First-principles data

Within HSE06+D3(BJ), ZrTaSTe$_3$ (space group #156) is found to have a volume of the unit cell of 144.4 Å³ and a number of atoms in the cell of 6.

Within DFT-r2SCAN, V2MnFe (space group Fm-3m) (remark: doubtful) is found to have a volume of the unit cell (16 atoms) of 211.7 Å³ and a volume per atom of 13.23 Å³.

Within TM, Ti$_6$HfNb$_2$In$_3$ (space group #65) is found to have a volume of the unit cell of 440.8 Å³ and a number of formula units Z of 2.

fcc Pd was studied in PET-OMat-S (machine-learned potential), where its volume of the unit cell (4 atoms) equals 61.31 Å³.

HgMg$_3$STe$_3$ (space group #156) was studied in MS-B86bl, where its volume of the unit cell equals 254.8 Å³ and its number of formula units Z equals 1.

AlB$_4$N$_5$ (space group #82) was studied in DFT-r2SCAN, where its volume of the unit cell (Z = 2) equals 134.0 Å³.

Within DFT (LDA), NbWMo2 (space group F-43m) is found to have a volume of the unit cell (Z = 4) of 250.5 Å³.

RuO$_4$ (space group #121) was studied in rVV10, where its volume of the unit cell (Z = 2) equals 151.8 Å³.

Within r²SCAN+rVV10, Cs$_2$TiS$_6$ (space group #15) is found to have a volume of the unit cell of 1022 Å³ and a number of atoms in the cell of 36.

Within DFT-r2SCAN, HoPtAs (space group #194) is found to have a volume of the unit cell (12 atoms) of 237.8 Å³.

Within DFT-PBEsol, Rb$_2$AuBr$_3$Cl (space group #38) is found to have a volume of the unit cell of 492.4 Å³ and a number of atoms in the cell of 14.

tetragonal CsAuBr3 perovskite (space group I4/mmm) was studied in PBE0, where its volume of the unit cell equals 742.6 Å³ and its number of atoms in the cell equals 20.